## monoclinic Co2O4Sr (space group P2_1/m), absolute temperature 600 K
r2SCAN+U results
phonon thermal conductivity along the a axis: 16 W/m-K
κph ∥ b: 11 W/m-K
lattice thermal conductivity along the c axis: 5.2 W/m-K

## MgV2O2F6 (space group P1)
r2SCAN+U shifted to the HSE06 gap results
RI (long-wavelength limit): 1.71
ε_inf: 2.93
n at 589 nm: 1.77
optical birefringence (λ → ∞): 0.319
double refraction for 589 nm light: 0.395
νd: 14

## hexagonal BaOPoZn (space group P6_3mc)
PBEsol+U results
volume: 25.9 Å³ per atom

## orthorhombic ordered Na0.75Li0.25O (space group Amm2)
PBEsol results
remark: doubtful
hole effective mass mh* harmonically averaged over directions: 7.442 m0

## tetragonal ordered Ba0.25Sr0.75SnO3 (space group P4/mmm)
r2SCAN results
lowest zone-centre optic mode frequency (negative when imaginary): 62.29 cm^-1
average high-frequency dielectric constant: 3.983
n_avg (long-wavelength limit, mean over directions): 1.996
optical anisotropy Δn (ne − no): -0.002

## As42Te41Ge10Ga7 glass
HSE06 results
remark: a learned potential made the glass
calculated electronic band gap ignoring tail states: 1.485 eV

## NbPd, (101) film, approximately 9 Å thick, {111} in cubic notation, with tantalum replacing the outermost niobium
HSE06 results
density of electronic states g(E) within roughly 0.2 eV on either side of the Fermi level: 0.600 states/eV per atom

## tetragonal CoIn5La(100) (space group P4/mmm), top layer 3 In, then LaCoIn2
r2SCAN results
workfunction: 4.27 eV

## ScHf3Te8 (space group C2/m), neutral N interstitial, 24-atom cell
rev-vdW-DF2 results
density of electronic states g(E) within roughly 0.4 eV on either side of the Fermi level: 0.376 states/eV per atom

## tetragonal F6FeNiZn (space group P4_2nm)
HSE06 results
magnitude of the largest Fe magnetic moment within atomic spheres: 3.48 Bohr magnetons
magnitude of the largest Ni magnetic moment within atomic spheres: 1.76 Bohr magnetons

## orthorhombic CaCo2Si3 (space group Cmcm)
r2SCAN results
CIE L*: 74
redness (a*): 1
CIE 1976 b* coordinate: 5
C* (CIELAB color): 5

## chalcopyrite As2BeSi
r2SCAN results
remark: signs depend on the cell's orientation
linear electro-optic coefficient r63: -0.85 pm/V
linear electro-optic coefficient r41: -0.79 pm/V

## tetragonal In4Mg4Sr (space group P4_2/nmc)
r2SCAN results
ratio of absorption cross-section to particle volume for a small sphere suspended in water at wavelengths of 400 to 700 nm: 11 μm²/μm³
ratio of absorption cross-section to particle volume for a small sphere suspended in water at wavelengths of 700 to 1350 nm: 2.8 μm²/μm³

## monoclinic Cr5RbSe8 (space group C2/m)
r2SCAN results
magnetisation μ0M: 0.57 T

## monoclinic C9H16N3O2P (space group P2_1)
r2SCAN+rVV10 results
elastic stiffness constant C11: 23.5 GPa
elastic stiffness constant C12: 7.9 GPa
elastic stiffness constant C13: 8.2 GPa
elastic stiffness constant C22: 24.9 GPa
elastic stiffness constant C23: 13.5 GPa
elastic stiffness constant C33: 19.1 GPa

## orthorhombic Si6WZr2 (space group C222)
PBEsol+SOC results
density of electronic states g(E) within roughly 0.2 eV on either side of the Fermi level: 0.241 states/eV per atom

## tetragonal Au2SnY2 (space group P4_2/mnm)
r2SCAN results
reflectance (λ = 450 nm): 57 %
reflectance (λ = 550 nm): 60 %
reflectance (λ = 633 nm): 61 %
reflectance (λ = 650 nm): 60 %

## β-B2O3 (space group Cmc2_1), V_B
r2SCAN with HSE06 band edges results
0–0 transition energy for electron capture starting from charge state -2: 5.70 eV
relaxation energy E_rel (electron capture, initial charge -2): 1.56 eV
mean energy of the phonons coupled to electron capture by a center of charge -2: 128 meV
lower bound on the Huang–Rhys factor S for electron capture in charge state -2: 12.2
classical barrier height Eb for radiationless electron capture at defect charge -2: 2.76 eV
peak emission energy Eem for electron capture at charge -2 (if radiative): 4.15 eV

## triclinic C8H8N8S2Zn (space group P-1)
r2SCAN+rVV10 shifted to the HSE06 gap results
principal index of refraction at λ = 589 nm with vibration direction 44° from c: 1.71
principal index of refraction at λ = 589 nm with vibration direction 49° from c: 1.82
refractive index for 589 nm light polarised at an angle of 41° to the a-axis: 1.90

## film of MgS(100) on TaON(100)
r2SCAN+rVV10 with HSE06 band edges results
valence band discontinuity ΔEv (positive if higher in MgS): 0.390 eV
conduction band discontinuity ΔEc (positive if higher in MgS): 1.15 eV

## orthorhombic Ba2CrN3 (space group Cmce)
r2SCAN results
magnetization M: 0.00 μB/atom

## monoclinic Co3InLa6 (space group P2_1/m)
r2SCAN results
plasma energy ħω_p: 1.59 eV
rms electron group velocity at EF: 2.02 ×10⁵ m/s
resistivity–mean free path product (ρλ): 44.2 ×10⁻¹⁶ Ω m²
minimum unscreened plasma frequency: 1.09 eV
largest principal value of ωp: 2.02 eV
electrical resistivity times electron mean free path (ρ·λ) for transport along the best axis: 32.2 ×10⁻¹⁶ Ω m²

## rhombohedral AsCu3KPRb2 (space group R3m)
HSE12 results
calculated bandgap energy: 2.34 eV

## FeCuZn4 (space group Cmmm)
r2SCAN results
interband contribution to ε2 at 0.5 eV: 41
interband contribution to ε2 at 0.75 eV: 20
interband contribution to ε2 at 1 eV: 18
interband contribution to ε2 at 1.25 eV: 16
interband contribution to ε2 at 1.5 eV: 14
interband contribution to ε2 at 2 eV: 22